{"formula": "KZn4Sb3O12", "sg": "R3", "case": "electrons", "xc": "HSE06 with spin–orbit coupling", "peak thermoelectric power factor per relaxation time at 300 K [×10¹⁰ W/(m K² s)]": 2.3, "peak thermoelectric power factor per relaxation time at 600 K [×10¹⁰ W/(m K² s)]": 6.3, "peak thermoelectric power factor per relaxation time at 900 K [×10¹⁰ W/(m K² s)]": 11}
{"formula": "SrGa2Se2S2", "sg": "Cccm", "case": "holes", "xc": "HSE06 with spin–orbit coupling", "peak thermoelectric power factor per relaxation time at 300 K [×10¹⁰ W/(m K² s)]": 9.6, "peak thermoelectric power factor per relaxation time at 600 K [×10¹⁰ W/(m K² s)]": 21, "peak thermoelectric power factor per relaxation time at 900 K [×10¹⁰ W/(m K² s)]": 32}
{"formula": "Ag2BiO3", "sg": "Pnn2", "case": "holes", "xc": "HSE06 with spin–orbit coupling", "peak thermoelectric power factor per relaxation time at 300 K [×10¹⁰ W/(m K² s)]": 4.4, "peak thermoelectric power factor per relaxation time at 600 K [×10¹⁰ W/(m K² s)]": 12, "peak thermoelectric power factor per relaxation time at 900 K [×10¹⁰ W/(m K² s)]": 20}
{"formula": "CdZn4Te4S", "sg": "Imm2", "case": "electrons", "xc": "HSE06 with spin–orbit coupling", "peak thermoelectric power factor per relaxation time at 300 K [×10¹⁰ W/(m K² s)]": 1.4, "peak thermoelectric power factor per relaxation time at 600 K [×10¹⁰ W/(m K² s)]": 4.3, "peak thermoelectric power factor per relaxation time at 900 K [×10¹⁰ W/(m K² s)]": 10}
{"formula": "Rb2Se2 (rubidium selenide)", "sg": "P-62m, hexagonal", "case": "conduction electrons", "xc": "r2SCAN with spin–orbit coupling", "remark": "The undoped crystal's own electrons and holes change the coefficient by 10 μV/K or more up to 10¹⁸ per cm³ at 900 K, and the second set's often at heavier doping and lower temperature too. Those values hang on the gap, and on giving electrons and holes the same relaxation time. r2SCAN usually makes a gap too narrow. HSE06 gives these bands a gap of 1.74 eV", "peak thermoelectric power factor per relaxation time at 300 K [×10¹⁰ W/(m K² s)]": 21, "peak thermoelectric power factor per relaxation time at 600 K [×10¹⁰ W/(m K² s)]": 53, "peak thermoelectric power factor per relaxation time at 900 K [×10¹⁰ W/(m K² s)]": 83}
{"formula": "RbK2PdF5 (rubidium potassium palladium fluoride)", "sg": "P4/mbm, tetragonal", "case": "hole transport", "xc": "r2SCAN with spin–orbit coupling", "remark": "The holes are so heavy that they may hop rather than move in bands, which the calculation assumes", "peak thermoelectric power factor per relaxation time at 300 K [×10¹⁰ W/(m K² s)]": 1.5, "peak thermoelectric power factor per relaxation time at 600 K [×10¹⁰ W/(m K² s)]": 0.94, "peak thermoelectric power factor per relaxation time at 900 K [×10¹⁰ W/(m K² s)]": 0.77}
{"formula": "LaInO3", "sg": "P63/mmc", "case": "holes", "xc": "r2SCAN with spin–orbit coupling", "peak thermoelectric power factor per relaxation time at 300 K [×10¹⁰ W/(m K² s)]": 37, "peak thermoelectric power factor per relaxation time at 600 K [×10¹⁰ W/(m K² s)]": 43}
{"formula": "PtGe2Te2Se2", "sg": "C2/m, monoclinic", "case": "conduction electrons", "xc": "r2SCAN with spin–orbit coupling", "remark": "The undoped crystal's own electrons and holes change the coefficient by 10 μV/K or more up to 10¹⁸ per cm³ at 300 K, up to 10¹⁹ at 600 K and up to 10²⁰ at 900 K, and the second set's often at heavier doping and lower temperature too. Those values hang on the gap, and on giving electrons and holes the same relaxation time. r2SCAN usually makes a gap too narrow. HSE06 gives these bands a gap of 0.40 eV", "peak thermoelectric power factor per relaxation time at 300 K [×10¹⁰ W/(m K² s)]": 12, "peak thermoelectric power factor per relaxation time at 600 K [×10¹⁰ W/(m K² s)]": 38, "peak thermoelectric power factor per relaxation time at 900 K [×10¹⁰ W/(m K² s)]": 59}